DFT results

## In4Ga3AlAs8 (P-4m2), -1.5% uniaxial strain along [110]
HSE06 results
calculated minimum vertical band gap: 0.846 eV
strain-induced change in total energy: 1.325 meV/atom
σ (uniaxial, tension positive): -1.043 GPa

## Se<sub>45</sub>Ge<sub>32</sub>As<sub>23</sub> glass
a learned potential results
mass per unit volume: 4.478 g cm⁻³
atomic number density ρ<sub>0</sub>: 35.478 atoms/nm³
⟨CN⟩: 2.890

## monoclinic Ag6 Mg2 Sc1 (C2/c)
r2SCAN results
Ag–Ag nearest-neighbor distance: 2.81 Å
NN Mg–Ag separation: 2.82 Å
NN Sc–Ag separation: 2.89 Å

## In3AsSb2 (P-4m2), Sn substituting for In (site 3 of 4), 1 in 12
SCAN+rVV10 results
remark: doubtful: it includes the strain energy of another functional's geometry
substitution energy E<sub>sub</sub>: 0.8 eV